Simulation summary

r²SCAN run on ThGeS (space group I4/mmm) finished: average Bader charge of Th = 2.01 e, average Bader charge of Ge = -0.71 e, average Bader charge of S = -1.31 e
r²SCAN with HSE06 band edges run on BeCN2 (space group I-4m2, no. 119), O(N), Δμ from equilibrium with the host's decomposition products finished: defect formation enthalpy with the Fermi energy at midgap = 2.93 eV
r²SCAN+rVV10 run on BaEr2Te4 (space group Pnma), (101) surface finished: γ_surf = 0.73 J/m2
HSE run on MnPaTeS2 (space group P21/m, no. 11) finished: computed lowest direct bandgap = 0.86 eV